Calculated properties

1. As1 Mn2 Na2 Sb1 [P4mm, #99]: RPBE magnetic moment 0.00 μB/formula unit
2. Br3 Ge2 In1 Se2 [R3m, #160]: r2SCAN+rVV10 magnetic moment 0.00 μB/formula unit